Computed values

With DFT-PBE, we obtain for the (001) facet of calcium magnesium silicide (CaMgSi) (Pnma, no. 62) (thickness t = 8.2 Å) a surface electron affinity of 2.47 eV.
Calculations on the (110) facet of O4 Si1 Th1 (I41/amd, no. 141) (thickness t = 7.6 Å) with r2SCAN+D3(BJ)-ATM yield a surface electron affinity of 2.61 eV.
With DFT-r2SCAN, we obtain for the (001) facet of cristobalite-type GeO2 (P41212, no. 92) (thickness t = 9.1 Å) a surface electron affinity of 5.92 eV.
Calculations on an atomically thin sheet of lithium rhenium chloride (Li2ReCl6) (R-3, no. 148) (1L) with PBE+D3(BJ) yield a surface electron affinity of 5.29 eV.